Formula; Space group; Functional; Remark; Result
tetragonal Ag1 Ge2 Rb1; P4/mmm; AM05; -; unit-cell volume (4 atoms) 196.5 Å³
gamma-CuTi-type ZrAg; -; EAM (force field); doubtful: it relaxed to a cell whose proportions differ from the given one's by over 8%; "cell volume V 81.42 Å³; number of formula units Z 2"
orthorhombic Mg3 S5 Sr2; Cmcm; DFT (r2SCAN); -; unit cell volume (Z = 4) 907.6 Å³
monoclinic Cr1 Cu1 O6 Sc2; C2/m; SOGGA; doubtful; unit cell volume (20 atoms) 211.2 Å³
Tl3NbO4; Imm2; DFT (LDA); -; "unit cell volume (Z = 2) 308.8 Å³; volume per atom 19.30 Å³"
trigonal Nb4 S7 Te1; P3m1; r²SCAN+D3(BJ); -; "unit cell volume 244.6 Å³; number of formula units Z 1; volume per atom 20.39 Å³"
cubic B3 Fe10 Ga1; Fm-3m; DFT (r2SCAN); -; "cell volume V 1204 Å³; number of formula units Z 8"
hexagonal O3 Os1 Ra1; P63/mmc; DFT (r2SCAN); -; unit cell volume (20 atoms) 285.6 Å³
tetragonal Mn2Sb; P4/nmm; r²SCANh; -; "unit cell volume 118.9 Å³; number of formula units Z 2"
tetragonal ordered AgIn0.5Ga0.5Se2; I-4; hybrid DFT (HSE06); -; "unit cell volume 426.2 Å³; number of atoms in the cell 16; volume per atom 26.64 Å³"
hexagonal Mn1 P5 Sc3 Ti1; P63mc; r²SCAN+rVV10; -; "unit cell volume 345.2 Å³; number of atoms in the cell 20"
tetragonal Br1 Cl1 Li2; P-4m2; DFT-PBEsol; -; "volume of the conventional unit cell 88.93 Å³; number of formula units Z 1"
Cs5Ba4Nb4O16; Cmmm; r²SCAN+rVV10; -; "unit cell volume (Z = 2) 1135 Å³; volume per atom 19.57 Å³"
hexagonal Si3 Ti3 V2; P63/mcm; DFT (r2SCAN); -; "volume of the unit cell 228.6 Å³; number of formula units Z 2"
orthorhombic Ba2 Cu1 O3; Immm; DFT (r2SCAN); -; cell volume V (12 atoms) 204.3 Å³
orthorhombic Ag1 Ga1 Sc1 Sn1; Pmmm; PET-OMat-S (machine-learned potential); -; "unit-cell volume (Z = 1) 79.79 Å³; volume per atom 19.95 Å³"
Cs3RbSr2Ca2As4; Fmm2; rev-vdW-DF2; -; "unit cell volume 1881 Å³; number of formula units Z 4"
tetragonal Al1 Au3 Zr2; P4/mmm; vdW-DF-cx; -; conventional cell volume (Z = 1) 107.8 Å³
tetragonal Nb1 O6 Ta2; P42/mnm; DFT (r2SCAN); -; "volume of the unit cell 213.3 Å³; number of atoms in the cell 18"
cubic O7 W1 Zn4; F-43m; DFT (LDA); -; cell volume (48 atoms) 593.0 Å³
NiRhF6; P-3; DFT-PBEsol; -; "cell volume V 273.8 Å³; number of formula units Z 3"
orthorhombic Nb1 Ni4 Rh2 W1; Cmmm; DFT (r2SCAN); -; cell volume (16 atoms) 203.7 Å³
trigonal Bi1 Br6 Cs1 Sn1; P312; DFT (r2SCAN); -; "volume of the conventional unit cell 398.7 Å³; number of atoms in the cell 9"
trigonal Ga2 P1 Sb1; P3m1; PET-OMat-S (machine-learned potential); -; "unit-cell volume 101.5 Å³; number of formula units Z 1"